DFT results

According to DFT-r2SCAN, F2 O2 Pd1 Ra1 Sr1 (space group I4mm) has a Drude plasma energy ħΩ_p of 1.67 eV, an rms Fermi velocity ⟨v_F²⟩^(1/2) of 2.67 ×10⁵ m/s, a resistivity–mean free path product (ρλ) of 73.6 ×10⁻¹⁶ Ω m², a smallest principal plasma frequency of 0.02 eV, a maximum plasma frequency of 2.05 eV and a product of resistivity and electron mean free path along the most favourable axis of 49.1 ×10⁻¹⁶ Ω m². According to DFT-r2SCAN, Fe1 H6 K2 Li1 (space group P-3m1) has a hull distance of 0.0 meV/atom, a cohesive energy of 2.48 eV atom⁻¹ and a density of 1.87 g/cc. According to r2SCAN+rVV10, Br6 Hg1 Pa1 Sr1 (space group P-31c) has a separation of the two highest valence bands in the VBM spin channel of 0.00 eV and a depth of the opposite-spin valence-band top below the VBM of 0.50 eV. At the DFT-r2SCAN level, LaZn2Sn2 (space group I4/mmm) shows a La-site Vzz of 0.98 ×10²¹ V/m², an EFG asymmetry parameter η at the La site of 0.00, a La quadrupolar coupling constant CQ (absolute value) of 4.87 MHz, a highest La NQR frequency of 1.04 MHz, a Zn-site Vzz of -2.75 ×10²¹ V/m² and an EFG asymmetry parameter η at the Zn site of 0.00. According to a dielectric-dependent hybrid with spin–orbit coupling, the junction between LaIn₀.₅Sc₀.₅O₃ and BaSnO₃ (substrate: BaSnO₃(001)) has a ΔEv (LaIn0.5Sc0.5O3 relative to BaSnO3) of 0.514 eV, a calculated energy gap of LaIn0.5Sc0.5O3 of 6.271 eV and a calculated energy gap of BaSnO₃ of 3.031 eV. At the DFT-r2SCAN level, Hf2N (space group P-3m1) shows a free-carrier plasma frequency of 4.2 eV, an RMS Fermi speed of 0.39 ×10⁶ m/s, a N_↑(EF) + N_↓(EF) of 0.69 per eV per atom, a dimensionless electron–phonon coupling (EPC) strength λ of 0.59, an electron–phonon transport coupling constant λtr of 0.66 and a λtr-weighted median phonon energy of 16 meV. At the rev-vdW-DF2 level, Ag1 Al3 Sc4 (space group Pmmm) shows an enthalpy of formation of -0.43 eV atom⁻¹. According to DFT-r2SCAN, Al5 La2 Pt4 (space group Fmmm) has a number of electrons in occupied 3p states per Al atom of 2.2 and a normalized first moment of the occupied Al 3p projected density of states about EF of -3.56 eV. At the DD-RSH-CAM level, the S_{N} defect in Mo2 N7 Sr5 (space group P-1) (on the 2i (0.47, 0.35, 0.42) site) (remark: further charges may be stable) shows an E(0/1+) - E_VBM of 1.82 eV and an E_CBM - E(0/1+) of 0.84 eV. At the r2SCAN+rVV10 level, cubic YMg(111) grown on hexagonal GaS(0001) (remark: this method failed a lab check: work of separation) shows a work of separation (WoS) of 1.92 J m⁻². At the r2SCAN+U level, Bi25 Fe1 O39 (space group R3) shows a net magnetic moment μ of 0.08 μB per atom. At the r2SCAN+rVV10 with HSE06 band edges level, the Va_{Rb} defect in Ag1 Rb1 Se4 (space group P2₁2₁2₁) (remark: further charges may be stable) shows an E(1-/0) - E_VBM of 0.12 eV and an E_CBM - E(1-/0) of 1.83 eV. According to r2SCAN+rVV10, NaCl-type GdSb(100) grown on B3 AlSb(100) has a shortest interatomic distance across the interface of 2.92 Å and an interface dipole potential of -1.02 eV. At the r2SCAN+U+rVV10 level, Cr1 F6 In1 Sb1 (space group P1) shows a first-order pressure coefficient of the electronic gap of -120 meV/GPa, a calculated derivative of the band gap with respect to ln V of 2.49 eV, a calculated dE_g^dir/d ln V of 3.82 eV, a slope of ln(magnetic moment) vs. ln(volume) of 0.01 and a K of 20.8 GPa. At the DFT-r2SCAN level, Ga2 Y2 Zn1 (space group P4/mbm) shows a Ga-site Vzz of -10.3 ×10²¹ V/m², an EFG asymmetry parameter η at the Ga site of 0.41, a Ga quadrupolar coupling constant CQ (absolute value) of 42.6 MHz and a highest Ga NQR frequency of 21.9 MHz. At the DFT-r2SCAN level, Ca2 Ge4 Pt3 Rh1 (space group P-4m2) shows an ε1 at 633 nm of -7.2 and a dielectric loss factor ε″ at 633 nm wavelength of 18. At the DFT-HSE06 level, Be5 S1 Te4 (space group R3m) (biaxial ε∥ = -1%, (10-10) plane) shows a cell parameter along the c axis of 46.96 Å, a density of 4.788 g/cc, a mean nearest-neighbour distance of 2.316 Å, a shortest Te nearest-neighbour distance of 2.386 Å, a longest center-to-vertex distance in the Te coordination polyhedron of 2.419 Å and a strain component in the direction normal to (10-10) of 0.542 %. At the DFT-HSE06 level, the (101) surface plane of Be1 Mg1 Te2 (space group I-42d) (terminated by half a layer of Te, with Mg beneath, from the bulk band edges) shows a surface electron affinity χ of 3.58 eV. According to DFT-r2SCAN, Sc9HfAl2 (space group P4/mmm) has a slope of ln(magnetic moment) vs. ln(volume) of 2.60 and a K of 64.6 GPa. At the DFT-HSE06 level, At2 In1 Tl1 (space group R-3m) shows a calculated electronic band gap of 1.48 eV. At the DFT-r2SCAN level, Ga1 Sn1 Sr1 (space group P6₃/mmc) shows a pressure derivative of the highest mode frequency of 5.3 cm-1/GPa, a Grueneisen coefficient of the highest-lying vibrational mode of 1.08, a minimum mode Grüneisen parameter γ_min (ω ≥ 50 cm-1) of 0.2 and a bulk modulus of 41 GPa. According to DFT-r2SCAN, Ag1 Au1 Sr1 (space group C2/m) has a mean atomic volume of 25.0 Å³/atom. At the DFT-HSE06 level, Mg1 O3 Si1 (space group P-1) shows a calculated minimum direct energy gap of 6.37 eV. Experimentally, Mg1 O3 Si1 (enstatite, Pbca) has a band gap of 8.8 eV (300 K, normal-incidence specular reflectance). At the rVV10 level, Po1 S1 Zr1 (space group Pnma) shows a bulk modulus B0 of 29 GPa. At the r2SCAN+rVV10 level, Tl4IBr3 (space group Cmmm) shows a CBM effective mass of 0.33 m_e. At the DFT-r2SCAN level, Fe3 Se4 (space group I4₁) shows a me* (DOS) of 3.4 m_e, a NC (300 K) of 1.6e+20 cm⁻³, an energy of the next same-spin conduction band above the lowest conduction band of 0.37 eV, a hole eff. mass of 3.5 m_e, a m*_DOS,h of 3.8 m_e and an effective density of states in the valence band at 300 K of 1.9e+20 cm⁻³. At the DFT-r2SCAN level, Na2Cu(OH)4 (space group Pna21) shows a root-mean-square displacement of sodium atoms along a at 298 K of 0.120 Å, a Na rms displacement from equilibrium along b, ⟨u_b²⟩^(1/2), at 298 K of 0.124 Å, a u_rms,∥c(Na, 298 K) of 0.117 Å, a root-mean-square displacement of copper atoms along a at 298 K of 0.100 Å, a Cu rms displacement from equilibrium along b, ⟨u_b²⟩^(1/2), at 298 K of 0.102 Å and a u_rms,∥c(Cu, 298 K) of 0.090 Å. At the r2SCAN+U level, Co1 Li6 O4 (space group P4₂/nmc) shows a phonon cutoff frequency of 741 cm^-1, a zone-center wavenumber νLO of the highest longitudinal mode of 734 cm^-1, a phonon band center of 409 cm^-1, a Debye temperature from the mean phonon frequency of 784 K, a maximum phonon gap of 8 cm^-1 and a zero-point vibrational energy (ZPVE) of 76.0 meV/atom. At the DFT-r2SCAN level, Ba1 Cs2 O6 Se2 (space group R-3m) shows an enthalpy of formation of -1.77 eV atom⁻¹. According to r2SCAN+rVV10, In1 S1 Sb1 (space group P2₁/m) (remark: doubtful: it includes the strain energy of another functional's geometry) has an enthalpy of formation of -0.51 eV atom⁻¹. At the DFT-r2SCAN level, At6 Fr2 K1 Y1 (space group Fm-3m) shows a r²SCAN bandgap excluding SOC of 3.30 eV. According to PET-OMat-S (machine-learned potential), Co1 Ir1 Si4 (space group P4/mmm) has a min. optical phonon freq. at Γ (imag. as negative) of 132.4 cm^-1.